## Ac₂H₄Te (R-3m)
r2SCAN results
centroid of the occupied Te 5s PDOS (E_VBM = 0): -9.58 eV
Te 5p orbital occupancy per atom: 4.4
centroid of the occupied Te 5p PDOS (E_VBM = 0): -1.17 eV

## PbPtCl₆ (R-3m)
r2SCAN+rVV10 results
centroid of the occupied Cl 3p PDOS (E_VBM = 0): -2.02 eV

## K3Tl3MnBr8 (R-3m)
r2SCAN+U+rVV10 results
centroid of the occupied Mn 3d PDOS (E_VBM = 0): -3.14 eV
Br 4p orbital occupancy per atom: 5.6
centroid of the occupied Br 4p PDOS (E_VBM = 0): -1.58 eV

## CsNdCdTe₃ (Cmcm)
r2SCAN+rVV10 results
centroid of the occupied Te 5s PDOS (E_VBM = 0): -10.33 eV
Te 5p orbital occupancy per atom: 4.8
centroid of the occupied Te 5p PDOS (E_VBM = 0): -1.66 eV

## KHg₂AlS₄ (I222)
r2SCAN+rVV10 results
centroid of the occupied S 3p PDOS (E_VBM = 0): -1.79 eV

## Cs₂PaIBr₅ (I4mm)
r2SCAN+rVV10 results
centroid of the occupied I 5p PDOS (E_VBM = 0): -2.72 eV
Br 4p orbital occupancy per atom: 5.4
centroid of the occupied Br 4p PDOS (E_VBM = 0): -3.49 eV

## PbMn₅Br₁₂ (C2/m)
r2SCAN+U+rVV10 results
centroid of the occupied Br 4p PDOS (E_VBM = 0): -2.18 eV

## LiTlZn₂Br₆ (C2/c)
r2SCAN+rVV10 results
centroid of the occupied Br 4p PDOS (E_VBM = 0): -2.10 eV